First-principles data

Task: estimate the SevenNet-0 (machine-learned potential) result for monoclinic ordered CrTe₁.₅Se₀.₅ (P2₁, monoclinic).
Answer: volume of the unit cell 276.2 Å³, number of atoms in the cell 12 and volume per atom 23.01 Å³

Task: estimate the r2SCAN+rVV10 result for K2In(HF2)S2 (C2221).
Answer: unit cell volume (Z = 4) 610.9 Å³